Computed values

| Formula | Symmetry | Method | Electron-phonon coupling λ |
|---|---|---|---|
| CuAl2-type CuIn2 | - | linear response in r2SCAN | 0.54 |
| trigonal Ti2NH2 | P-3m1 | linear response in PBEsol | 0.39 |
| YNb4TcRu4 | R-3m | linear response in PBEsol | 1.21 |
| Ti2HgC | P63/mmc | linear response in PBEsol | 0.23 |
| hexagonal BaRh3Ga2 | P6/mmm | linear response in PBEsol | 0.43 |
| Ti2CH | P3m1 | linear response in PBEsol | 0.35 |
| hexagonal Ba2CuSi | P63/mmc | linear response in PBEsol | 0.60 |
| Sc2PbC MAX phase | - | linear response in PBEsol | 0.30 |
| tetragonal LaIrSi2P | I4mm | linear response in r2SCAN | 0.53 |
| rock-salt LuS | Fm-3m | linear response in PBEsol | 0.69 |
| trigonal platinum dibismuthide (PtBi2) | P-3m1 | linear response in PBEsol | 1.11 |
| Li2Ir | P6/mmm | linear response in PBEsol | 0.30 |
| cubic ZrTaTc2 | Fm-3m | linear response in PBEsol | 0.43 |
| trigonal KAuGeH | P3m1 | linear response in PBEsol | 0.62 |
| cubic Zr4N3H | Pm-3m | linear response in PBEsol | 0.68 |